{"compound": "orthorhombic Pb3O4", "space_group": "Pbam", "observed": "Pb3O4 (red lead, P42/mbc): band gap 2.25 eV", "method": "GW (G0W0 from r2SCAN)", "computed band gap E_g [eV]": 2.22}
{"compound": "orthorhombic PaH2Te", "space_group": "Pmmn", "method": "r2SCAN", "optical dielectric constant (real part, 633 nm)": 16, "ε_2 at 633 nm": 3.8}
{"compound": "monoclinic In2PaBr6", "space_group": "P21/c", "method": "r2SCAN+rVV10", "separation of the two highest valence bands in the VBM spin channel [eV]": 0.00, "separation of the valence-band edges of the two spin channels [eV]": 1.32}
{"compound": "grumiplucite (Bi2HgS4)", "system": "holes", "method": "r2SCAN + spin-orbit coupling", "remark": "The undoped crystal's own electrons and holes change the coefficient by 10 μV/K or more up to 10¹⁸ per cm³ at 900 K, and the second set's often at heavier doping and lower temperature too. Those values hang on the gap, and on giving electrons and holes the same relaxation time. r2SCAN usually makes a gap too narrow. HSE06 gives these bands a gap of 1.35 eV", "peak relaxation-time-normalized power factor at 300 K [×10¹⁰ W/(m K² s)]": 11, "peak relaxation-time-normalized power factor at 600 K [×10¹⁰ W/(m K² s)]": 26, "peak relaxation-time-normalized power factor at 900 K [×10¹⁰ W/(m K² s)]": 37}
{"compound": "K3Zn7TlSn6Sb10", "space_group": "R3c", "method": "HSE06", "formation enthalpy [eV atom⁻¹]": -0.19}
{"compound": "triclinic CrVMoO7", "space_group": "P-1", "method": "r2SCAN + spin-orbit coupling", "magnetocrystalline anisotropy energy per unit volume [MJ/m³]": 0.032, "magnetocrystalline anisotropy energy [meV per magnetic atom]": 0.028}
{"compound": "cubic CaTe2", "space_group": "Pa-3", "system": "arsenic incorporated on the tellurium sublattice", "method": "r2SCAN+rVV10 with HSE06 band edges", "zero-phonon line (ZPL) for electron capture at q = 0 [eV]": 1.57, "structural relaxation energy after a defect of charge 0 captures an electron [eV]": 0.59, "average phonon energy for electron capture in charge state 0 [meV]": 13, "lower-bound Huang-Rhys factor for capture of an electron by the defect with charge 0": 45.2, "classical activation energy for non-radiative electron capture by a centre of charge 0 [eV]": 0.41, "luminescence band maximum for radiative capture of an electron by the defect with charge 0 [eV]": 0.98}
{"compound": "Pa4ZrN5", "space_group": "I4/m", "system": "neutral N vacancy, N-rich", "method": "PBEsol", "formation enthalpy [eV]": 4.33}
{"compound": "hexagonal Mn3Ru3ZnP4", "space_group": "P-6m2", "method": "r2SCAN", "⟨V_Bader⟩(Mn) [Å^3]": 10.0, "⟨V_Bader⟩(Ru) [Å^3]": 15.3, "⟨V_Bader⟩(Zn) [Å^3]": 11.6, "⟨V_Bader⟩(P) [Å^3]": 14.8}
{"compound": "tetragonal Ti2W2C3", "space_group": "I4/mmm", "method": "HSE06", "remark": "doubtful: it includes the strain energy of another functional's geometry", "formation enthalpy [eV atom⁻¹]": -0.42}
{"compound": "monoclinic KAgMgS2", "space_group": "P2/c", "method": "r2SCAN+rVV10", "principal EFG component V_zz at the K site [×10²¹ V/m²]": 1.15, "EFG asymmetry parameter η at the K site": 0.74, "magnitude of the K quadrupole coupling constant [MHz]": 1.67, "highest nuclear quadrupole resonance frequency of potassium [MHz]": 0.908, "principal EFG component V_zz at the Ag site [×10²¹ V/m²]": -23.5, "EFG asymmetry parameter η at the Ag site": 0.36}
{"compound": "hexagonal Fe2(HPO3)3", "space_group": "P63/m", "method": "r2SCAN+U", "O 2p orbital occupancy per atom": 5.1, "band center ε_2p − E_VBM of occupied O states [eV]": -2.59}